Computed values

| Crystal | Space group | Theory | Remark | Result |
|---|---|---|---|---|
| cubic double perovskite Ba2FeMoO6 | - | LDA+U | - | magnetic moment 4.00 μB per formula unit |
| NaCoZr2F11 | C2/m | r²SCAN+U | - | total spin moment 0.00 μB/formula unit |
| bismuth manganese oxide (Bi<sub>12</sub>MnO<sub>20</sub>) | C2 | r²SCAN+U | - | total spin moment 3.00 μB/formula unit |
| copper iron antimonide (CuFeSb) | R3m | HSE06 | other calculations of this phase find no net moment | net magnetic moment per f.u. 3.06 Bohr magnetons |
| lanthanum manganese carbide (La<sub>12</sub>Mn<sub>5</sub>C<sub>15</sub>) | P-62m | r2SCAN | - | total spin moment per formula unit 0.00 μB |
| NaSiBO<sub>4</sub> | P6<sub>3</sub> | r2SCAN | - | net magnetic moment 0.00 μB per formula unit |
| intermetallic NaLi<sub>2</sub>Pb<sub>3</sub> | P6/mmm | r2SCAN | - | magnetic moment per formula unit 0.00 μB |
| lanthanum vanadium nickel oxide (La<sub>2</sub>VNiO<sub>6</sub>) | R-3 | HISS | not the ground state | total magnetic moment 3.0 μB/formula unit |
| sodium mercury tin sulfide (Na<sub>2</sub>HgSnS<sub>4</sub>) | I-4 | HSE06 | - | magnetic moment 0.00 μB per formula unit |
| barium carbide (BaC<sub>2</sub>) | R-3m | r²SCAN+rVV10 | - | net magnetic moment 0.00 μB/formula unit |
| radium hafnium titanium oxide (Ra<sub>4</sub>Hf<sub>3</sub>TiO<sub>12</sub>) | P4/mmm | r2SCAN | - | magnetic moment per formula unit 0.00 μB |
| tantalum molybdenum oxide (TaMo<sub>2</sub>O<sub>6</sub>) | P4<sub>2</sub>nm | r²SCAN+U+rVV10 | - | net magnetic moment 0.00 μB per formula unit |
| Y2MnNiPb2 | P-4m2 | r2SCAN | another spin order may be lower | net magnetic moment per f.u. 4.80 Bohr magnetons |
| intermetallic Zr<sub>4</sub>Al<sub>3</sub> | P6/mmm | PBE | - | magnetic moment per formula unit 0.00 μB |
| zinc gallium germanide (Zn<sub>2</sub>Ga<sub>3</sub>Ge<sub>5</sub>) | Pmma | r2SCAN | - | M<sub>tot</sub> 0.00 μB per formula unit |
| intermetallic Fe<sub>2</sub>Ni<sub>3</sub>Al<sub>3</sub> | Amm2 | MS-PBEl | another spin order may be lower | total magnetic moment 4.90 μB per formula unit |